First-principles data

Sr2CaTeO6 (P21/c), (001) surface, ending in 2 O over CaTe and, on the other side, ending in O over 2 Sr; DFT-r2SCAN; surface energy averaged over both terminations 1.23 J m⁻²; offset of occupied surface levels above the VB edge 0.76 eV; onset of empty surface states below the bulk CB edge 1.50 eV; half the trace of the mean surface stress tensor (tensile positive) 0.9 N/m
AgCuCdSiS4 (I-4), (103) facet, S-terminated, with Si beneath and, on the other side, Ag-terminated, with S beneath; DFT-r2SCAN; surface energy averaged over both terminations 0.49 J m⁻²; half the trace of the mean surface stress tensor (tensile positive) 0.4 N/m
huntite-type NdFe3(BO3)4, (11-23) facet, O-terminated, with 2 O, O and Nd beneath and, on the other side, O-terminated, with 2 O and B beneath; r2SCAN+U; surface energy averaged over both terminations 1.05 J m⁻²; offset of occupied surface levels above the VB edge 0.65 eV; onset of empty surface states below the bulk CB edge 0.57 eV; half the trace of the mean surface stress tensor (tensile positive) 1.2 N/m
ZnAlPSe (R3m), (01-18) surface, ending in ZnAlPSe over ZnAlPSe; DFT-r2SCAN; surface energy averaged over both terminations 0.73 J m⁻²; onset of empty surface states below the bulk CB edge 0.37 eV; half the trace of the mean surface stress tensor (tensile positive) 0.4 N/m
Sc8Se (P-62m), (11-20) facet, terminated by 2 Sc, with Sc beneath and, on the other side, Sc-terminated, with Sc2Se beneath; DFT-r2SCAN; surface energy averaged over both terminations 1.25 J m⁻²; half the trace of the mean surface stress tensor (tensile positive) 0.7 N/m
CaRu2Al10 (Cmcm), (001) surface, ending in Al over Al and Ru2Al2 and, on the other side, ending in CaAl4 over Al; DFT-r2SCAN; surface energy averaged over both terminations 1.31 J m⁻²; half the trace of the mean surface stress tensor (tensile positive) 1.7 N/m
Bi5Ti2O12 (C2/m), (001) facet, Bi-terminated, with 2 O, Bi and 2 O beneath and, on the other side, BiO2-terminated, with 2 O beneath; DFT-r2SCAN; surface energy averaged over both terminations 0.30 J m⁻²; half the trace of the mean surface stress tensor (tensile positive) 0.9 N/m
Ca2Au (Pnma), (100) facet, Ca-terminated, with 2 Au beneath and, on the other side, Ca-terminated, with Ca beneath; DFT-r2SCAN; surface energy averaged over both terminations 0.60 J m⁻²; half the trace of the mean surface stress tensor (tensile positive) 0.9 N/m
Hg2ZnO3 (Cmc2_1), (110) facet, HgZnO-terminated, with O beneath and, on the other side, O-terminated, with 2 Hg beneath; DFT-r2SCAN; surface energy averaged over both terminations 0.62 J m⁻²; half the trace of the mean surface stress tensor (tensile positive) -1.4 N/m
ZnWN2 (P6_3mc), (10-11) facet, W-terminated, with N beneath and, on the other side, W-terminated, with Zn beneath; DFT-r2SCAN; surface energy averaged over both terminations 2.46 J m⁻²; half the trace of the mean surface stress tensor (tensile positive) 3.0 N/m
ErIrSi (Pnma), (100) facet, Ir-terminated, with Si beneath and, on the other side, terminated by 2 Er, with Ir beneath; DFT-r2SCAN; surface energy averaged over both terminations 1.95 J m⁻²; half the trace of the mean surface stress tensor (tensile positive) 2.4 N/m
Mg3ZnSe4 (P-43m), (110) surface, ending in Mg2Se2 over MgZnSe2 and, on the other side, ending in MgZnSe2 over Mg2Se2; r2SCAN+rVV10; surface energy averaged over both terminations 0.61 J m⁻²; half the trace of the mean surface stress tensor (tensile positive) 0.2 N/m